Formula & Space group & System & Functional & Result \\
\hline
A7 P & R-3m & (01-15) surface, ending in P over P & r2SCAN+rVV10 & vertical relaxation of surface phosphorus (negative towards the centre of the slab) -0.07 Å \\
Sc2RuIn & P4/mmm & (100) surface, ending in half a plane of Sc over RuIn & r²SCAN & vertical relaxation of surface scandium (negative towards the centre of the slab) -0.19 Å \\
BKLi2O3(010) slab & Pnma & Li termination above O & r²SCAN & vertical relaxation of surface lithium (negative towards the centre of the slab) -0.26 Å \\
Ca3Ag2In4 & C2/m & (010) surface, ending in Ca3Ag2In4 over Ca3Ag2In4 & r²SCAN & vertical relaxation of surface silver (negative towards the centre of the slab) -0.16 Å; vertical relaxation of surface indium (negative towards the centre of the slab) 0.17 Å \\
O2SnV(10-11) slab & R-3m & a half layer of Sn termination above O & r²SCAN & vertical relaxation of surface tin (negative towards the centre of the slab) 0.29 Å \\
B4OsTm(010) slab & Pbam & 2 B termination above Tm & r²SCAN & vertical relaxation of surface boron (negative towards the centre of the slab) -0.09 Å \\
AsB2P(110) slab & P-4m2 & a half layer of B termination above AsP & r²SCAN & vertical relaxation of surface boron (negative towards the centre of the slab) -0.50 Å \\
CrCu2S4(001) slab & P-42m & 2 S termination above Cu2Cr & r2SCAN+rVV10 & vertical relaxation of surface sulfur (negative towards the centre of the slab) 0.01 Å \\
Ba4Co3O12Y(100) slab & C2/m & O termination above Ba & r²SCAN & vertical relaxation of surface oxygen (negative towards the centre of the slab) -0.11 Å \\
Li8PtO6 & R-3 & (10-11) surface, ending in Li over O & r²SCAN & vertical relaxation of surface lithium (negative towards the centre of the slab) 0.09 Å \\
Al2Ca6O(001) slab & C2/m & Ca termination above Al & r²SCAN & vertical relaxation of surface calcium (negative towards the centre of the slab) 0.19 Å \\
O12Ti4Y3(100) slab & Pnma & 2 O termination above Y and O & r2SCAN+U & vertical relaxation of surface oxygen (negative towards the centre of the slab) -0.19 Å \\